Calculated properties

BaAg2SiSe3S (Cm) / r2SCAN+rVV10 / convex hull distance ΔE_hull 11 meV per atom / cohesive energy (E_coh) 4.02 eV/atom / D_calc 5.41 g/cm³
AuCuP2Sr2 (P-6m2) / r²SCAN / D_calc 6.252 g/cm³ / average nearest-neighbor distance 2.703 Å / lattice parameter a 4.235 Å / c 8.511 Å / average Au-site bond length (3 nearest neighbors) 2.445 Å